Computed values

With r2SCAN meta-GGA, we obtain for monoclinic Ag₈Zn₃In₂ intermetallic (P2/m, #10) an imaginary part of the interband dielectric function at 0.5 eV of 145, an imaginary part of the interband dielectric function at 0.75 eV of 75, an imaginary part of the interband dielectric function at 1 eV of 50, an imaginary part of the interband dielectric function at 1.25 eV of 35, an imaginary part of the interband dielectric function at 1.5 eV of 20 and an imaginary part of the interband dielectric function at 2 eV of 14.